{"formula": "GeV2O4", "sg": "Fd-3m", "case": "temperature: 300", "xc": "r²SCAN+U", "remark": "without scattering by spins", "largest eigenvalue of κ_lat (r2SCAN+U, phonon BTE, T = 300 K) [W/(m K)]": 44.97, "r2SCAN+U BTE mean phonon thermal conductivity at 300 K neglecting phonon-isotope scattering [W/(m K)]": 46.11, "κph,a (300 K, r2SCAN+U BTE) [W/(m K)]": 44.97, "lattice thermal conductivity along the b axis at 300 K (BTE, r2SCAN+U) [W/(m K)]": 44.97, "lattice thermal conductivity along the c axis at 300 K (BTE, r2SCAN+U) [W/(m K)]": 44.97}